| Formula | Space group | Method | Result |
|---|---|---|---|
| Hf₃O₄NCl | No. 164 | GGA-PBE | unit cell volume 248.2 Å³; number of atoms in the cell 18 |
| Ba₄Ga₆O₁₂Te | No. 217 | r²SCAN | unit cell volume (Z = 2) 954.0 Å³ |
| Pt₅Ni | No. 65 | EAM (force field) | unit cell volume 171.3 Å³; number of formula units Z 2; volume per atom 14.27 Å³ |
| Y8PdIn7O24 | P-1 | r²SCANh | unit cell volume (Z = 1) 510.0 Å³ |
| TiRh₅P | No. 123 | r²SCAN | unit cell volume 97.93 Å³; number of atoms in the cell 7; volume per atom 13.99 Å³ |
| MoWS₄ | No. 187 | PBE+D3(BJ) | unit cell volume 104.0 Å³; number of formula units Z 1 |
| Ga₃AlN₂P₂ | No. 35 | GGA-PBEsol | unit cell volume 243.6 Å³; number of atoms in the cell 16; volume per atom 15.23 Å³ |
| magnesium aluminum oxide spinel | No. 227 | GGA-PBE | unit cell volume (56 atoms) 547.0 Å³ |
| silver perrhenate | No. 82 | mBEEF | unit cell volume 365.4 Å³; number of formula units Z 2 |
| Sc₂Pd₃Pt | No. 166 | HSE | unit cell volume (hexagonal axes, Z = 3) 309.6 Å³; volume per atom 17.20 Å³ |
| alpha-hafnium | - | GGA-PBEsol | unit cell volume (2 atoms) 43.09 Å³; volume per atom 21.55 Å³ |
| BaMnFeAs₂ | No. 119 | r²SCAN | unit cell volume (Z = 2) 223.7 Å³; volume per atom 22.37 Å³ |